DFT results

With r²SCAN, we obtain for Mg4Ni3Pd (R-3m) a C11 of 181 GPa, a C12 of 64.2 GPa, a C13 of 48.6 GPa, a C33 of 197 GPa, a C44 of 41.2 GPa and a C14 of -23.8 GPa.
Calculations on thallium bismuth telluride (R$\bar{3}$m, #166) with r2SCAN+rVV10 yield a C11 of 68.5 GPa, a C12 of 17.2 GPa, a C13 of 26.1 GPa, a C33 of 43.3 GPa, a C44 of 31.2 GPa and a C14 of 17.2 GPa.
Calculations on CaRhGa$_4$ (Pmma, #51) with r²SCAN yield a C44 of 62.1 GPa, a C55 of 44.6 GPa and a C66 of 63.3 GPa.
With r2SCAN+rVV10, we obtain for K$_3$CrS$_4$ (Fmm2, #42) (remark: elastically unstable) a C11 of 38.5 GPa, a C12 of 21.7 GPa, a C13 of 15.9 GPa, a C22 of 40.3 GPa, a C23 of 4.2 GPa and a C33 of 45.1 GPa.
With r2SCAN+rVV10, we obtain for C20H20Cl2N2O4 (P-1) a C45 of -1.0 GPa, a C46 of 0.6 GPa and a C56 of 1.9 GPa.
Calculations on BaYBS$_4$ (P2$_1$/m, #11) with r²SCAN (remark: elastically unstable) yield a C11 of 89.3 GPa, a C12 of 30.4 GPa, a C13 of 32.6 GPa, a C22 of 91.2 GPa, a C23 of 27.5 GPa and a C33 of 109 GPa.
With r²SCAN, we obtain for NiRuP6 (C2/m) a C46 of 0.4 GPa.
Calculations on CaLaPdPt (Amm2, #38) with r²SCAN yield a C11 of 95.5 GPa, a C12 of 57.9 GPa, a C13 of 63.4 GPa, a C22 of 89.3 GPa, a C23 of 45.5 GPa and a C33 of 119 GPa.
With r²SCAN, we obtain for Sc$_3$Mn$_2$Si$_3$ (Cmcm, #63) a C44 of 73.3 GPa, a C55 of 83.8 GPa and a C66 of 97.1 GPa.
With r²SCAN, we obtain for KGeTaS$_5$ (P$\bar{1}$, #2) a C45 of -0.4 GPa, a C46 of -2.2 GPa and a C56 of 0.1 GPa.
With r²SCAN, we obtain for tetragonal SrCuO$_2$ a C11 of 269 GPa, a C12 of 129 GPa, a C13 of 47.9 GPa, a C33 of 180 GPa, a C44 of 55.1 GPa and a C66 of 114 GPa.
Calculations on CsZr$_2$(AsO$_4$)$_3$ (R$\bar{3}$c, #167) with r²SCAN yield a C11 of 115 GPa, a C12 of 53.5 GPa, a C13 of 86.3 GPa, a C33 of 182 GPa, a C44 of 67.7 GPa and a C14 of -11.5 GPa.
Calculations on CrSnS$_2$ (R$\bar{3}$m, #166) with r²SCAN yield a C11 of 107 GPa, a C12 of 38.3 GPa, a C13 of 36.2 GPa, a C33 of 192 GPa, a C44 of 14.5 GPa and a C14 of 0.6 GPa.
With r2SCAN+U, we obtain for CaYV$_2$O$_6$ (P2$_1$, #4) a C44 of 109 GPa, a C55 of 101 GPa, a C66 of 105 GPa, a C15 of 8.3 GPa, a C25 of -2.7 GPa and a C35 of 3.2 GPa.
Calculations on Ag5Au6Al (Cmmm) with r²SCAN yield a C44 of 41.6 GPa, a C55 of 44.4 GPa and a C66 of 25.1 GPa.
With r²SCAN, we obtain for η-carbide W$_3$Ni$_3$C a C11 of 510 GPa, a C12 of 206 GPa and a C44 of 140 GPa.